{"compound": "NiAl2GeO6", "space_group": "No. 146", "method": "r²SCAN+U", "mean Bader atomic volume of nickel [Å³]": 8.5, "mean Bader atomic volume of aluminum [Å³]": 3.2, "mean Bader atomic volume of germanium [Å³]": 6.2, "mean Bader atomic volume of oxygen [Å³]": 11.5}
{"compound": "SrRh2Zn", "space_group": "No. 166", "method": "r2SCAN", "mean Bader atomic volume of strontium [Å³]": 21.4, "mean Bader atomic volume of rhodium [Å³]": 24.6, "mean Bader atomic volume of zinc [Å³]": 18.0}
{"compound": "CaYPd2P2", "space_group": "No. 164", "method": "r2SCAN", "mean Bader atomic volume of calcium [Å³]": 13.4, "mean Bader atomic volume of yttrium [Å³]": 14.7, "mean Bader atomic volume of palladium [Å³]": 21.4, "mean Bader atomic volume of phosphorus [Å³]": 22.4}
{"compound": "LaAlH6", "space_group": "R-3m", "method": "r2SCAN", "mean Bader atomic volume of lanthanum [Å³]": 19.8, "mean Bader atomic volume of aluminum [Å³]": 4.5, "mean Bader atomic volume of hydrogen [Å³]": 8.8}
{"compound": "VCoAs", "space_group": "No. 62", "method": "r2SCAN", "mean Bader atomic volume of vanadium [Å³]": 10.3, "mean Bader atomic volume of cobalt [Å³]": 11.7, "mean Bader atomic volume of arsenic [Å³]": 16.6}
{"compound": "NiPdCuAl", "space_group": "I-4m2", "method": "r2SCAN", "mean Bader atomic volume of nickel [Å³]": 13.6, "mean Bader atomic volume of palladium [Å³]": 18.6, "mean Bader atomic volume of copper [Å³]": 11.6, "mean Bader atomic volume of aluminum [Å³]": 6.2}
{"compound": "Fe7Sn8", "space_group": "No. 10", "method": "r2SCAN", "mean Bader atomic volume of iron [Å³]": 13.7, "mean Bader atomic volume of tin [Å³]": 22.6}
{"compound": "Mg2CuAuSb2", "space_group": "No. 6", "method": "r2SCAN", "mean Bader atomic volume of magnesium [Å³]": 6.5, "mean Bader atomic volume of copper [Å³]": 19.3, "mean Bader atomic volume of gold [Å³]": 29.8, "mean Bader atomic volume of antimony [Å³]": 32.7}
{"compound": "Cs6Cl5F", "space_group": "C2/m", "method": "r²SCAN+rVV10", "mean Bader atomic volume of cesium [Å³]": 39.2, "mean Bader atomic volume of chlorine [Å³]": 38.9, "mean Bader atomic volume of fluorine [Å³]": 20.5}
{"compound": "Sr8MgMn6O20", "space_group": "No. 1", "method": "r²SCAN+U", "mean Bader atomic volume of strontium [Å³]": 16.4, "mean Bader atomic volume of magnesium [Å³]": 4.8, "mean Bader atomic volume of manganese [Å³]": 7.2, "mean Bader atomic volume of oxygen [Å³]": 13.6}
{"compound": "La3Fe2Ru4", "space_group": "No. 2", "method": "r2SCAN", "mean Bader atomic volume of lanthanum [Å³]": 19.7, "mean Bader atomic volume of iron [Å³]": 14.3, "mean Bader atomic volume of ruthenium [Å³]": 19.9}
{"compound": "C3H8N4O2S", "space_group": "No. 14", "method": "r²SCAN+rVV10", "mean Bader atomic volume of carbon [Å³]": 5.9, "mean Bader atomic volume of hydrogen [Å³]": 3.2, "mean Bader atomic volume of oxygen [Å³]": 17.1, "mean Bader atomic volume of nitrogen [Å³]": 16.5, "mean Bader atomic volume of sulfur [Å³]": 30.8}